Compound	Symmetry	Theory	Remark	Result
SnCrF6	R-3, #148	PBEsol	-	cell volume V (hexagonal axes) 360.0 Å³; number of atoms in the cell 24; volume per atom 15.00 Å³
SnTlCsCl4	I4mm, #107	r2SCAN+rVV10	-	volume of the conventional unit cell 493.4 Å³; number of atoms in the cell 14; volume per atom 35.24 Å³
Cd5ZnS4Te2	P3m1	r2SCAN	-	conventional cell volume 329.2 Å³; number of formula units Z 1
HfCaO	P4/nmm, #129	r2SCAN	-	unit cell volume (6 atoms) 102.5 Å³
CoFe3Si4	R3, #146	HSE06	doubtful	conventional cell volume (hexagonal axes, Z = 3) 266.2 Å³; volume per atom 11.09 Å³
Sb4Sn3Ge5	P2, #3	PBEsol	-	cell volume V 285.3 Å³; number of atoms in the cell 12
WRuO4	P21212, #18	r2SCAN+rVV10	-	volume of the unit cell (12 atoms) 124.7 Å³; volume per atom 10.39 Å³
GeSiO4	P-421m, #113	rigid-ion Morse (force field)	-	unit-cell volume 106.6 Å³; number of formula units Z 2
MoTa2N3	P-6, #174	vdW-DF2	-	volume of the conventional unit cell 73.00 Å³; number of formula units Z 1
ZrO4C	Pbcm, #57	r2SCAN+rVV10	-	unit-cell volume 300.5 Å³; number of formula units Z 4
Co3MoSi4	R3, #146	PBEsol	-	cell volume V (hexagonal axes) 280.8 Å³; number of formula units Z 3
Fe3Co4Pt	P4/mmm	r2SCAN	-	conventional cell volume 95.04 Å³; number of atoms in the cell 8
cubic PbTiO3	Pm-3m	PBE	-	unit-cell volume (Z = 1) 62.44 Å³; volume per atom 12.49 Å³
MgHg2S3	Cc	HSE06	-	unit cell volume 596.0 Å³; number of formula units Z 4
Mn2Nb	P63/mmc, #194	B3LYP	-	volume of the unit cell (Z = 4) 196.3 Å³; volume per atom 16.36 Å³
PbTl4Te3	I4/mcm, #140	HSEsol	-	cell volume V 1007 Å³; number of atoms in the cell 32; volume per atom 31.47 Å³
BeZnSe2	I-42d, #122	r2SCAN+rVV10	-	volume of the conventional unit cell 313.8 Å³; number of formula units Z 4
GaSc5N6	P2/m, #10	PET-OMAD-S (machine-learned potential)	-	volume of the unit cell (Z = 1) 130.4 Å³
Sc3RuAg2	P4/mmm	r2SCAN	-	cell volume V (Z = 1) 112.0 Å³
Cr2TiCN2	P3m1, #156	PET-OMat-S (machine-learned potential)	-	unit cell volume (Z = 1) 51.74 Å³
MgCdO2	P3m1, #156	MACE-MPA-0+D3(BJ) (machine-learned potential)	-	unit-cell volume (4 atoms) 56.46 Å³
MgCdAs4	Pc	r2SCAN	-	conventional cell volume 326.2 Å³; number of formula units Z 2
Hg7S2Se2Te3	R3m, #160	r2SCAN	-	volume of the unit cell (hexagonal axes, 42 atoms) 1302 Å³; volume per atom 31.00 Å³
GeS2	C2/c	optB86b-vdW	-	unit-cell volume (Z = 16) 1184 Å³
Nb2SnO6	R3m, #160	r2SCAN	-	volume of the unit cell (hexagonal axes) 1124 Å³; number of atoms in the cell 81; volume per atom 13.88 Å³
LiPtGa2	Fm-3m	PBEsol	-	cell volume V 225.1 Å³; number of formula units Z 4; volume per atom 14.07 Å³
Y3ScC2Se2	P3m1	optB88-vdW	-	unit cell volume 154.2 Å³; number of atoms in the cell 8; volume per atom 19.28 Å³
Sn3ZrS8	R-3m, #166	r2SCAN+D3(BJ)	-	cell volume V (hexagonal axes) 838.2 Å³; number of formula units Z 3
CsCl-type TlMg	-	r2SCAN	-	conventional cell volume 47.88 Å³; number of atoms in the cell 2
NiFeSi	P-62m, #189	r2SCAN	-	unit cell volume 103.9 Å³; number of atoms in the cell 9
Sn4PbO9	C2, #5	SG4	-	volume of the unit cell 436.2 Å³; number of atoms in the cell 28; volume per atom 15.58 Å³
MgCaCs2Sb2	P-4m2, #115	r2SCAN+rVV10	-	volume of the unit cell (Z = 1) 234.2 Å³